Simulation summary

Au2AgAl (Cmmm) by HSE03+SOC -> volume of the conventional unit cell (Z = 2) 134.4 Å³
YScAlN3 (P3m1) by DFT-PBEsol -> volume of the conventional unit cell (6 atoms) 67.48 Å³
TiFe (Pm-3m) by DFT-PBE -> volume of the conventional unit cell (Z = 1) 25.78 Å³
SrPtH4 (Immm) by DFT (r2SCAN) -> volume of the conventional unit cell (Z = 2) 148.0 Å³
Nb3MoS6 (P6322) by DFT (r2SCAN) -> volume of the conventional unit cell 357.8 Å³, number of formula units Z 2, volume per atom 17.89 Å³
LuCl2Br (C2/m) by r2SCAN+D3(BJ) -> volume of the conventional unit cell 478.0 Å³, number of atoms in the cell 16
CaNiSi2 (Cmcm) by hybrid DFT (HSE06) -> volume of the conventional unit cell 266.2 Å³, number of formula units Z 4, volume per atom 16.64 Å³
Y2InGaS6 (P-6m2) by DFT-PBEsol -> volume of the conventional unit cell 232.5 Å³, number of formula units Z 1
InAuNiSn (P3m1) by MACE-MPA-0 (machine-learned potential) -> volume of the conventional unit cell (4 atoms) 81.42 Å³, volume per atom 20.36 Å³
CaPdO3 (P6322) by LAK -> volume of the conventional unit cell 138.4 Å³, number of formula units Z 2
Mo3Ru (Pm-3n) by DFT (r2SCAN) -> volume of the conventional unit cell 121.8 Å³, number of formula units Z 2
Y3PdAu2 (P4/mmm) by DFT (r2SCAN) -> volume of the conventional unit cell 135.1 Å³, number of atoms in the cell 6
BaMgCu2 (R-3m) by DFT-PBEsol -> volume of the conventional unit cell (hexagonal axes, 12 atoms) 285.9 Å³
AgPd3S4 (Pm-3n) by DFT (r2SCAN) -> volume of the conventional unit cell (16 atoms) 287.0 Å³, volume per atom 17.94 Å³
VNb2 (I4/mmm) by PET-OMAD-S (machine-learned potential) -> volume of the conventional unit cell 96.25 Å³, number of atoms in the cell 6
NaAg3Li4S4 (P-43m) by DFT-PBE -> volume of the conventional unit cell (Z = 1) 221.5 Å³
Ru5CuAl6 (Cmmm) by DFT (r2SCAN) -> volume of the conventional unit cell (24 atoms) 316.7 Å³
SrMgCdSn2 (F222) by PET-MAD-S 1.6 (machine-learned potential) -> volume of the conventional unit cell (20 atoms) 560.3 Å³
YbFe2O4 (R-3m) by r2SCAN0 -> volume of the conventional unit cell (hexagonal axes) 255.2 Å³, number of atoms in the cell 21
NiCu4Ag4 (I4/mmm) by hybrid DFT (HSE06) -> volume of the conventional unit cell 258.9 Å³, number of formula units Z 2
Ba2MnSnTe5 (Cmc21) by r2SCAN+rVV10 -> volume of the conventional unit cell 1274 Å³, number of atoms in the cell 36
BeHg3TeS3 (R3m) by hybrid DFT (HSE06) -> volume of the conventional unit cell (hexagonal axes, 24 atoms) 592.5 Å³
vanadyl molybdate (P4/n) by mBEEF (remark: doubtful) -> volume of the conventional unit cell (Z = 2) 201.6 Å³
LiLaCdSb2 (Pmmm) by AM05 -> volume of the conventional unit cell 127.8 Å³, number of formula units Z 1